At the r²SCAN+rVV10 level, wurtzite GaAs (P63mc) shows a unit cell volume (4 atoms) of 89.96 Å³. According to DFT (PBEsol), Cu₅Ga₃ (Pmm2) has a cell volume V (8 atoms) of 100.5 Å³. According to DFT (PBEsol), PdRu6 (R-3m) has a cell volume (hexagonal axes) of 284.2 Å³ and a number of atoms in the cell of 21. According to r²SCAN+rVV10, C₃₀H₂₂F₁₀N₂O₄ (P1̄) has a unit-cell volume (68 atoms) of 659.6 Å³. According to DFT (r2SCAN), C₂GeSi₅ (Cmm2) has a cell volume V of 241.6 Å³ and a number of formula units Z of 2. At the DFT (PBE) level, ZrNbMo₂ (Fm3̄m) shows a unit cell volume of 283.6 Å³ and a number of atoms in the cell of 16. According to PET-OMAD-S (machine-learned potential), YPt₂Ge₂ (I4/mmm) has a cell volume V of 181.7 Å³ and a number of atoms in the cell of 10. According to hybrid DFT (HSE06), LaGa2Al4 (Cmmm) has a cell volume (Z = 2) of 271.5 Å³. According to r²SCAN+rVV10, C₂F₆ (C2/m) has a conventional cell volume (16 atoms) of 183.7 Å³. At the PET-OMat-S (machine-learned potential) level, Co₅Pd₃ (C2/m) shows a cell volume V (Z = 2) of 203.8 Å³ and a volume per atom of 12.74 Å³. According to PET-MAD-S 1.6 (machine-learned potential), 8H-ZnS (P6₃mc) has a unit-cell volume (Z = 8) of 313.4 Å³. According to DFT (r2SCAN), MnFeS₂ (P4̄2c) has a cell volume V (Z = 4) of 321.1 Å³. At the MEAM (force field) level, Fe₁₃Mn₃ (P4/mmm) shows a unit cell volume of 189.2 Å³ and a number of formula units Z of 1. At the DFT (PBE) level, Ni₂CoPd (P4/mmm) shows a unit cell volume (4 atoms) of 48.49 Å³. According to DFT (PBEsol), Zn₅S₄Te (R3̄m) has a cell volume V (hexagonal axes) of 514.0 Å³, a number of formula units Z of 3 and a volume per atom of 17.13 Å³. At the rVV10 level, FrLuTe₂ (P6₃/mmc) shows a cell volume (Z = 2) of 316.1 Å³. According to DFT (r2SCAN), B2 YAl has a volume of the conventional unit cell of 46.72 Å³, a number of formula units Z of 1 and a volume per atom of 23.36 Å³. According to SevenNet-l3i5 (machine-learned potential), MgIn₂ZnF₆ (Fm3̄m) has a cell volume V of 579.3 Å³, a number of formula units Z of 4 and a volume per atom of 14.48 Å³. According to hybrid DFT (HSE06), Ba2ZnIn (I4/mmm) has a unit cell volume of 298.3 Å³ and a number of formula units Z of 2. According to MACE-MPA-0 (machine-learned potential), HfIr2 (Cmmm) has a unit-cell volume of 195.5 Å³, a number of atoms in the cell of 12 and a volume per atom of 16.29 Å³. At the PET-MAD-S 1.6 (machine-learned potential) level, AlInGa₆Sb₆As₂ (Imm2) shows a cell volume V (32 atoms) of 903.7 Å³. According to DFT (r2SCAN), TaCu₂Zn₃ (P4/mmm) has a unit cell volume of 81.12 Å³ and a number of atoms in the cell of 6. According to r²SCAN+U, TiGe₂O₆ (Pnnm) has a unit cell volume of 174.6 Å³, a number of atoms in the cell of 18 and a volume per atom of 9.700 Å³. At the r²SCAN+rVV10 level, PtRhSBr5 (P-1) shows a unit cell volume of 402.2 Å³ and a number of atoms in the cell of 16. At the DFT (PBEsol) level, NiSeO3 (Pnma) (remark: not the ground state) shows a cell volume of 212.1 Å³ and a number of formula units Z of 4. According to SCAN, CdZnS₂ (P4̄m2) has a unit cell volume of 88.15 Å³ and a number of atoms in the cell of 4. According to DFT (PBEsol), NbSi₅C₄Ge₂ (P3m1) has a unit cell volume of 161.3 Å³ and a number of atoms in the cell of 12. At the LAK level, GeSb2S4 (R-3m) shows a conventional cell volume (hexagonal axes) of 519.1 Å³, a number of atoms in the cell of 21 and a volume per atom of 24.72 Å³. At the DFT (r2SCAN) level, Ce₂NpPuP₄ (P2/m) shows a unit cell volume (8 atoms) of 198.6 Å³ and a volume per atom of 24.83 Å³. According to DFT (r2SCAN), LiLuF4 (I41/a) has a conventional cell volume (24 atoms) of 276.2 Å³. At the BEEF-vdW level, V (Pm3̄n) shows a unit-cell volume (8 atoms) of 109.8 Å³ and a volume per atom of 13.73 Å³. At the optB86b-vdW level, Li2SbF5 (Cm) shows a conventional cell volume of 226.6 Å³ and a number of formula units Z of 2.